Calculated properties

When Si2Ti2W [No. 127] is calculated with AM05, the volume of the conventional unit cell (10 atoms) is 143.4 Å³. When CsGdHgSe3 [Cmcm] is calculated with DFT (PBE), the volume of the conventional unit cell is 799.7 Å³, the number of formula units Z is 4 and the volume per atom is 33.32 Å³. We ran AM05 on K4OI2 [I4/mmm] and found that its cell volume (Z = 2) is 499.5 Å³. When As3Be2Ge2P [No. 5] is calculated with r²SCAN+rVV10, the volume of the unit cell is 305.5 Å³, the number of formula units Z is 2 and the volume per atom is 19.09 Å³. When AgCuSr2Zn [No. 8] is calculated with DFT-LDA, the unit cell volume is 232.0 Å³ and the number of atoms in the cell is 10. We ran SevenNet-l3i5 (machine-learned potential) on NbRu5CoAl5 [I-4m2] and found that its volume of the conventional unit cell is 332.5 Å³ and its number of formula units Z is 2. When B3Pt4Tc5 [No. 156] is calculated with r2SCAN meta-GGA, the volume of the conventional unit cell is 151.7 Å³ and the number of formula units Z is 1. We ran PET-OMAD-S+D3(BJ) (machine-learned potential) on O7P4Se [No. 2] and found that its volume of the unit cell (24 atoms) is 351.5 Å³ and its volume per atom is 14.65 Å³.